Computed values

We ran r²SCAN on rhombohedral Mo2SSeTe2 (R3m) (remark: doubtful: it includes the strain energy of another functional's geometry) and found that its E_f is -0.54 eV/atom.
We ran HSE on triclinic K2Fe(SO4)2·2H2O (P-1) and found that its calculated smallest valence-to-conduction band separation at the same k-point is 4.35 eV.
When p-type transport in triclinic AgC3N2H6S (P-1) is calculated with r2SCAN with spin–orbit coupling, the Seebeck coefficient α for a doping density of 1e+18/cm³ at 900 K is 802 μV K⁻¹, the Seebeck coefficient α for a doping density of 1e+19/cm³ at 900 K is 603 μV K⁻¹, the Seebeck coefficient α for a doping density of 1e+20/cm³ at 900 K is 405 μV K⁻¹ and the Seebeck coefficient α for a doping density of 1e+21/cm³ at 900 K is 206 μV K⁻¹.
When orthorhombic GeTe2 (germanium ditelluride) (Fdd2) (-3% biaxial strain in the (001) plane) is calculated with GGA-PBEsol, the lowest zone-centre optic mode frequency (negative when imaginary) is 12.63 cm⁻¹.
We ran r²SCAN on ScTa2Ru (Immm) and found that its nearest-neighbour bond length d(Ta–Ru) is 2.74 Å and its nearest-neighbour bond length d(Sc–Ru) is 2.77 Å.
We ran HSE06 with spin–orbit coupling on electrons in Cu4SnP10 (R3m) and found that its Seebeck coefficient α for a doping density of 1e+18/cm³ at 600 K is -482 μV K⁻¹, its Seebeck coefficient α for a doping density of 1e+19/cm³ at 600 K is -299 μV K⁻¹, its Seebeck coefficient α for a doping density of 1e+20/cm³ at 600 K is -159 μV K⁻¹ and its Seebeck coefficient α for a doping density of 1e+21/cm³ at 600 K is -65 μV K⁻¹.
When rhombohedral Al3NiZr2 (R-3m) is calculated with r²SCAN, the Fermi-level DOS projected onto Zr 4d orbitals (per eV per Zr atom) is 0.49, the Fermi-level DOS projected onto Ni 3d orbitals (per eV per Ni atom) is 0.20 and the Fermi-level DOS projected onto Al 3p orbitals (per eV per Al atom) is 0.085.
We ran r2SCAN+rVV10 with HSE06 band edges on the In2Se3-tet/arsenene vdW heterojunction and found that its conduction band offset of In2Se3-tet with respect to arsenene is -0.397 eV.
When Lu2Sn2O7(110) [Fd-3m]/AlInAs2(100) [P-4m2] [zincblende (110)] is calculated with r2SCAN+rVV10, the work of separation per unit area is 1.05 J/m2, the shortest interatomic distance across the interface is 1.74 Å and the interface dipole Δ is -0.66 eV.
We ran r²SCAN on monoclinic NbO4RbSr (P21/m) and found that its electron occupation of the 4p subshell per rubidium atom is 6.0, its centroid of the occupied Rb 4p PDOS (E_VBM = 0) is -8.78 eV, its electron occupation of the 4d subshell per niobium atom is 2.7, its centroid of the occupied Nb 4d PDOS (E_VBM = 0) is -2.34 eV, its electron occupation of the 2p subshell per oxygen atom is 5.0 and its centroid of the occupied O 2p PDOS (E_VBM = 0) is -1.18 eV.
When the O vacancy in tetragonal PrOBr (praseodymium oxybromide) (P4/nmm) is calculated with r2SCAN+rVV10 with HSE06 band edges (remark: further charges may be stable), the ZPL of the conduction-band-to-defect transition (initial charge state +2) is 2.93 eV, the structural relaxation energy after a defect of charge +2 captures an electron is 0.74 eV, the average phonon energy for electron capture in charge state +2 is 33 meV, the lower-bound Huang-Rhys factor for capture of an electron by the defect with charge +2 is 22.4, the classical barrier for nonradiative electron capture in the +2 charge state is 1.60 eV and the peak emission energy Eem for electron capture at charge +2 (if radiative) is 2.18 eV.
We ran r2SCAN+rVV10 with dielectric-dependent hybrid r2SCAN band edges on InGaP2(100) [P-4m2] [zincblende (110)] on top of CuInS2(110) [I-42d] (remark: not checked against measurements) and found that its valence band offset of InGaP2 with respect to CuInS2 is 0.01 eV and its conduction band offset of InGaP2 with respect to CuInS2 is 0.75 eV.
When C (Fd-3m) (-1.5% biaxial strain in the (110) plane) is calculated with DFT-LDA, the strain energy is 10.36 meV atom⁻¹ and the mean biaxial stress (tension positive) is -20.62 GPa.
When rhombohedral Sr2NH (strontium nitride hydride) (R-3m) is calculated with r²SCAN, the zz component of the Sr electric-field-gradient tensor in its principal axis system is 4.50 ×10²¹ V/m², the electric field gradient asymmetry η at the strontium nucleus is 0.00, the magnitude of e²qQ/h at the Sr site is 33.2 MHz, the highest-frequency Sr NQR line is 5.53 MHz, the zz component of the N electric-field-gradient tensor in its principal axis system is 1.31 ×10²¹ V/m² and the electric field gradient asymmetry η at the nitrogen nucleus is 0.00.
When monoclinic AlCa2O6Pd (P21/c) is calculated with r²SCAN, the Fermi-level DOS projected onto Ca 3d orbitals (per eV per Ca atom) is 0.063, the Fermi-level DOS projected onto Pd 4d orbitals (per eV per Pd atom) is 1.15, the Fermi-level DOS projected onto Al 3p orbitals (per eV per Al atom) is 0.008 and the Fermi-level DOS projected onto O 2p orbitals (per eV per O atom) is 0.67.
When Cs6Au2Br3Cl (C2/m) is calculated with r2SCAN+rVV10, the average Bader volume of Cs is 40.5 Å^3, the average Bader volume of Au is 50.5 Å^3, the average Bader volume of Br is 48.2 Å^3 and the average Bader volume of Cl is 41.0 Å^3.
When antisite Ge on the Mg sublattice in melilite-type Ba2Ge2MgO7 is calculated with HSE (remark: further charges may be stable), the trap level Et − Ev (0/2+) is 3.80 eV and the trap depth Ec − Et (0/2+) is 1.71 eV.
When hexagonal K6MgS4 (P63mc) is calculated with r2SCAN+rVV10, the m*_DOS (electrons) is 0.46 m_0, the effective conduction band density of states (300 K) is 7.8e+18 per cm³, the CB1–CB2 separation is 1.23 eV, the hole effective mass is 5.4 m_0, the mh* (DOS) is 7.3 m_0 and the 300 K effective density of valence-band states NV is 4.9e+20 per cm³.
When tetragonal GaI2Pd5 (I4/mmm) is calculated with r²SCAN, the E_f is -0.36 eV/atom.
We ran r²SCAN on LaBi3Ti3O12 (Pc) and found that its hole Fröhlich coupling constant is 6.28 and its mean polar LO phonon energy is 61 meV.
When monoclinic NiPt8W2 (C2/m) is calculated with r²SCAN, the incompressibility K is 264 GPa.
When the (101) tetragonal Ga2InTe4 surface (I-42m) (10.9 Å film) is calculated with AM05, the valence band maximum below the vacuum level is 4.69 eV.
We ran r2SCAN+rVV10 on trigonal CaLaRh (P3m1) and found that its unscreened Drude plasma frequency ħω_p is 1.85 eV, its lowest plasmon energy ħω_pl is 10.38 eV, its −ε′/ε″ (633 nm) is 0.07, its solar absorptance at zero transmittance is 46 %, its luminous transmittance of a 10 nm thick film is 30 % and its hyperbolic window width is 0.00 eV.
When trigonal Zr2C (dizirconium carbide) (P-3m1) is calculated with HSE, the cell volume per atom is 17.3 Å^3/atom.